Q: What does PBEsol give for C2SiZr (P63mc)?
A: The conventional cell volume (Z = 2) is 104.8 Å³.

Task: estimate the PBEsol result for Cu2LiSi (Fm-3m).
Answer: volume of the conventional unit cell 183.2 Å³ and number of formula units Z 4

Task: estimate the PBEsol result for Rh2RuTi3 (P4/mmm).
Answer: cell volume 86.04 Å³, number of formula units Z 1 and volume per atom 14.34 Å³

Task: estimate the PET-MAD-S 1.6 (machine-learned potential) result for Hg2Pb3Te6Zn (P3m1).
Answer: unit cell volume 475.1 Å³, number of formula units Z 1 and volume per atom 39.59 Å³